r2SCAN gives rhombohedral LiSr3NbO6 in R-3c a r2SCAN E_g w/o SOC of 3.85 eV.